crystal & symmetry & method & result \\
\hline
Mn2O3 & C2/c & r2SCAN+U & unit-cell volume 207.6 Å³; number of atoms in the cell 20 \\
Mg3Lu2ScN3O3 & C2/m & HISS & volume of the unit cell 273.0 Å³; number of atoms in the cell 24 \\
ZrTa2C3 & C2/m & MACE-MPA-0 (machine-learned potential) & cell volume V (24 atoms) 281.4 Å³; volume per atom 11.73 Å³ \\
RbFeF6 & R-3m & PET-OMat-S (machine-learned potential) & unit cell volume (hexagonal axes, Z = 3) 399.1 Å³; volume per atom 16.63 Å³ \\
Y4Si3H4Br4F10 & P-1 & r2SCAN meta-GGA & volume of the unit cell 887.5 Å³; number of atoms in the cell 50 \\
Nb2W3Al & R-3m & PET-OMat-S (machine-learned potential) & volume of the unit cell (hexagonal axes) 309.1 Å³; number of atoms in the cell 18 \\
CdI2-type ZnH2O2 & - & PET-MAD-S 1.6+D3(BJ) (machine-learned potential) & conventional cell volume 39.53 Å³; number of atoms in the cell 5 \\
MoWSe3Te & P3m1 & rVV10 & cell volume 135.5 Å³; number of formula units Z 1; volume per atom 22.58 Å³ \\
HfLu2Au & P4/mmm & WC & unit cell volume 89.70 Å³; number of atoms in the cell 4 \\
TiPd3Si8 & Pm-3m & MS-B86bl & cell volume V 198.1 Å³; number of atoms in the cell 12 \\
NaHCl2 & Pnnm & DFT (PBEsol) & cell volume (8 atoms) 166.2 Å³; volume per atom 20.77 Å³ \\
SnCd3Se3Te & P4mm & rVV10 & cell volume (8 atoms) 211.9 Å³ \\
Ca3Sc3Si2TaO14 & P321 & DFT (PBEsol) & unit-cell volume (Z = 1) 297.0 Å³; volume per atom 12.91 Å³ \\
Hf3Ti2In & Cmmm & optPBE-vdW & unit cell volume (12 atoms) 247.0 Å³ \\
Sr3Se2Te & P-3m1 & PET-OMAD-S (machine-learned potential) & conventional cell volume (Z = 1) 190.2 Å³ \\
InAlO3 & R32 & SevenNet-0 (machine-learned potential) & unit-cell volume (hexagonal axes, 30 atoms) 327.4 Å³; volume per atom 10.91 Å³ \\